Simulation summary

β-Ga1.5Al0.5O3/β-In0.25Al0.75GaO3 heterojunction on a (−201) β-Ga1.5Al0.5O3 substrate by a dielectric-dependent hybrid+SOC (remark: this method failed a lab check: barrier for holes) -> hole barrier from the first layer into the second -0.108 eV
AlSb0.625As0.375/CdS0.5Se0.4375Te0.0625 heterojunction on a (110) InP substrate by HSE06+SOC -> hole barrier from the first layer into the second 1.202 eV, computed first layer's gap 1.280 eV, computed second layer's gap 1.555 eV
Y0.5La0.5InO3/LaScO3 heterojunction on a (001) LaScO3 substrate by a dielectric-dependent hybrid+SOC -> hole barrier from the first layer into the second 0.151 eV, computed first layer's gap 4.787 eV, computed second layer's gap 6.168 eV
GaN/Al0.9375In0.0625N heterojunction on a (0001) GaN substrate by HSE06+SOC (remark: this method failed a lab check: barrier for holes) -> hole barrier from the first layer into the second 0.517 eV
Ga0.625Al0.375N/Ga0.75In0.25N heterojunction on a (10−10) Al0.0625Ga0.9375N substrate by HSE06+SOC (remark: this method failed a lab check: barrier for holes) -> hole barrier from the first layer into the second -0.458 eV
Al0.1875Ga0.8125As0.875P0.125/Ge on GaAs(110) by HSE06+SOC -> hole barrier from the first layer into the second -0.742 eV, computed first layer's gap 1.615 eV, computed second layer's gap 0.711 eV
KNb0.5Ta0.5O3/Sr0.5Ba0.5HfO3 heterojunction on a (001) PbSnO3 substrate by a dielectric-dependent hybrid+SOC -> hole barrier from the first layer into the second 0.511 eV, computed first layer's gap 3.128 eV, computed second layer's gap 6.009 eV
LaScO3/CaZrO3 heterojunction on a (001) LaScO3 substrate by a dielectric-dependent hybrid+SOC -> hole barrier from the first layer into the second 0.505 eV, computed first layer's gap 6.168 eV, computed second layer's gap 6.090 eV
Ba0.5Sr0.5Hf0.75Sn0.25O3/Pb0.5Sr0.5SnO3 heterojunction on a (001) Ba0.5Sr0.5Hf0.75Sn0.25O3 substrate by a dielectric-dependent hybrid+SOC -> hole barrier from the first layer into the second -0.872 eV, computed first layer's gap 6.441 eV, computed second layer's gap 3.136 eV
GaP0.3125As0.6875/GaSb0.5P0.5 heterojunction on a (001) GaAs substrate by HSE06+SOC -> hole barrier from the first layer into the second -0.478 eV, computed first layer's gap 1.550 eV, computed second layer's gap 1.251 eV
ZnO/Mg0.125Zn0.875O on GaN(10−10) by HSE06+SOC (remark: this method failed a lab check: barrier for holes) -> hole barrier from the first layer into the second 0.101 eV
β-Al0.25In0.25Ga1.5O3/β-Al0.75In0.5Ga0.75O3 heterojunction on a (010) β-Ga2O3 substrate by a dielectric-dependent hybrid+SOC (remark: this method failed a lab check: barrier for holes) -> hole barrier from the first layer into the second -0.021 eV
Ga0.1875Al0.8125P/ZnSe0.1875S0.8125 heterojunction on a (110) ZnSe0.1875S0.8125 substrate by HSE06+SOC -> hole barrier from the first layer into the second 0.603 eV, computed first layer's gap 2.166 eV, computed second layer's gap 3.086 eV
Bi0.5Y0.5ScO3/Sr0.5Ca0.5Zr0.5Ti0.5O3 heterojunction on a (001) Sr0.5Ca0.5Zr0.5Ti0.5O3 substrate by a dielectric-dependent hybrid+SOC -> hole barrier from the first layer into the second 1.192 eV, computed first layer's gap 4.195 eV, computed second layer's gap 4.692 eV